Sc3Ti5N8 (No. 166)
functional: r2SCAN with the coupling to phonons
electronic heat capacity coefficient γ_el (r2SCAN functional): 20.52 mJ/(mol K²)